DFT results

[r2SCAN] Ag2GeTeO6 (#163): hole effective mass in the ab plane = 3.5 m_e, c-axis hole mass mh,c = 1.1 m_e
[r2SCAN] Ca2V2O7(O2) (C2/c): hole eff. mass (16° from bc-plane normal) = 2.1 m_e, hole effective mass along b = 27 m_e, effective mass of holes at 16° to the c-axis = 28 m_e
[r2SCAN+U+rVV10] TmCrCl6 (C2): effective mass of holes at an angle of 5° to [101] = 1.9 m_e, effective mass of holes at an angle of 3° to [10−1] = 4.8 m_e, hole effective mass along b = 14 m_e
[r2SCAN+rVV10] C6H2KN3O7 (#11): effective hole mass along a direction 3° from the a axis = 1.2 m_e, hole effective mass along b = 10 m_e, hole effective mass at 3° from the c* axis = 18 m_e
[r2SCAN+rVV10] C14H20N2O3 (#5): hole effective mass along b = 2.7 m_e, effective hole mass parallel to a = 32 m_e
[r2SCAN] RaBe(PO4)F (#9): effective hole mass along a direction 11° from the a axis = 6.7 m_e, hole effective mass along b = 9.7 m_e, hole effective mass at 11° from the c* axis = 15 m_e
[r2SCAN+rVV10] Ag2HgSCl2 (Cmc21): hole effective mass along b = 1.1 m_e, c-axis hole mass mh,c = 5.3 m_e, effective hole mass parallel to a = 6.5 m_e
[r2SCAN+rVV10] C8H24Cl2CuN4O8 (P-1): effective mass of holes at an angle of 16° to [011] = 11 m_e